Calculated properties

We ran r2SCAN+rVV10 on AuSbSe (Pmn21) and found that its permittivity at 633 nm (ε1) is 3.7 and its permittivity at 633 nm (ε2) is 18.

When hexagonal Sc2TeSe (P-6m2, hexagonal) is calculated with r2SCAN, the permittivity at 633 nm (ε1) is -0.63 and the permittivity at 633 nm (ε2) is 5.1.

When tetragonal LaAuGa3 (I4mm, tetragonal) is calculated with r2SCAN, the permittivity at 633 nm (ε1) is -4.9 and the permittivity at 633 nm (ε2) is 26.

When beta-TiFeH (Pmma, orthorhombic) is calculated with r2SCAN, the permittivity at 633 nm (ε1) is 6.6 and the permittivity at 633 nm (ε2) is 16.

We ran r2SCAN on LaYIr4Si4 (P4/mmm) and found that its permittivity at 633 nm (ε1) is 5.2 and its permittivity at 633 nm (ε2) is 14.

When tetragonal Mg2AgBi (P4/mmm, tetragonal) is calculated with r2SCAN, the permittivity at 633 nm (ε1) is -10 and the permittivity at 633 nm (ε2) is 21.

When orthorhombic YIn (Pnma, orthorhombic) is calculated with r2SCAN, the permittivity at 633 nm (ε1) is -3.3 and the permittivity at 633 nm (ε2) is 21.

When tetragonal La2YCoIn (P4/mmm, tetragonal) is calculated with r2SCAN, the permittivity at 633 nm (ε1) is 0.58 and the permittivity at 633 nm (ε2) is 16.